U<sub>2</sub>PS (R-3m, #166); DFT (r2SCAN); mean Bader basin volume (U): 21.3 Å³; mean Bader basin volume (P): 24.7 Å³; mean Bader basin volume (S): 22.7 Å³
Ca<sub>2</sub>La<sub>2</sub>Rh<sub>3</sub> (R-3m, #166); DFT (r2SCAN); mean Bader basin volume (Ca): 15.9 Å³; mean Bader basin volume (La): 22.3 Å³; mean Bader basin volume (Rh): 31.3 Å³
Na<sub>3</sub>SbS<sub>3</sub> (P2<sub>1</sub>3, #198); DFT (r2SCAN); mean Bader basin volume (Na): 9.8 Å³; mean Bader basin volume (Sb): 25.9 Å³; mean Bader basin volume (S): 35.8 Å³
Pd<sub>5</sub>Te<sub>2</sub> (C2/c, #15); DFT (r2SCAN); mean Bader basin volume (Pd): 17.0 Å³; mean Bader basin volume (Te): 20.7 Å³
C<sub>16</sub>H<sub>12</sub>Cl<sub>2</sub>O<sub>2</sub>S (P-1, #2); r2SCAN+rVV10; mean Bader basin volume (C): 10.1 Å³; mean Bader basin volume (H): 6.5 Å³; mean Bader basin volume (O): 16.4 Å³; mean Bader basin volume (S): 15.1 Å³; mean Bader basin volume (Cl): 30.0 Å³
SrNb<sub>8</sub>O<sub>14</sub> (Pbam, #55); DFT (r2SCAN); mean Bader basin volume (Sr): 16.9 Å³; mean Bader basin volume (Nb): 11.1 Å³; mean Bader basin volume (O): 12.7 Å³
MgRuGe (P4/nmm, #129); DFT (r2SCAN); mean Bader basin volume (Mg): 6.6 Å³; mean Bader basin volume (Ru): 20.1 Å³; mean Bader basin volume (Ge): 25.0 Å³
AgNiPdO<sub>4</sub> (Imma, #74); r2SCAN+U; mean Bader basin volume (Ag): 18.0 Å³; mean Bader basin volume (Ni): 8.4 Å³; mean Bader basin volume (Pd): 11.4 Å³; mean Bader basin volume (O): 10.9 Å³